PrLuO₃ perovskite; DFT (r2SCAN); elastic tensor component C44: 72.8 GPa; elastic tensor component C55: 77.1 GPa; elastic tensor component C66: 86.6 GPa
Ca₂Co₂Ni₁₅ (space group R3̄m); DFT (r2SCAN); spontaneous magnetization: 0.63 T; spin polarization ratio at the Fermi level: -70 %
Ni₄GaGe (space group Pmc2₁); DFT (r2SCAN); unscreened intraband plasma energy: 2.99 eV; smallest eigenvalue of the unscreened plasma frequency tensor: 2.43 eV; lowest plasmon frequency: 18.50 eV; plasmonic figure of merit −ε′/ε″ at 633 nm: 0.34; total solar absorptance of an opaque surface: 39 %; daylight transmittance of a 10 nm film: 31 %
VCr (space group Cmmm); hybrid DFT (HSE06); electronic DOS in a window of about ±0.2 eV centered on the Fermi energy: 0.619 states/eV per atom; ⟨vF⟩: 6.412 10⁵ m/s
SmTaO4 (space group P2/c), holes; r2SCAN + SOC; largest ratio of power factor to scattering time at room temperature: 7.0 ×10¹⁰ W/(m K² s); largest ratio of power factor to scattering time at 600 K: 21 ×10¹⁰ W/(m K² s); largest ratio of power factor to scattering time at 900 K: 32 ×10¹⁰ W/(m K² s)
Cs₂NaNiF₆ (space group C2/m); r2SCAN+U shifted to the HSE06 gap; long-wavelength refractive index: 1.56; ε∞: 2.43; real refractive index (589 nm): 1.58; long-wavelength Δn: 0.031; 589 nm birefringence: 0.034; Vd: 38
LaAuAl₃ (space group I4mm); PBEsol + SOC; electron-phonon resistivity at 300 K: 15.0 μΩ-cm
Li2O2 (space group Pnma), electrons; r2SCAN + SOC; thermoelectric power at room temperature and a carrier density of 1e+18 cm⁻³: -738 μV/K; thermoelectric power at room temperature and a carrier density of 1e+19 cm⁻³: -540 μV/K; thermoelectric power at room temperature and a carrier density of 1e+20 cm⁻³: -342 μV/K; thermoelectric power at room temperature and a carrier density of 1e+21 cm⁻³: -149 μV/K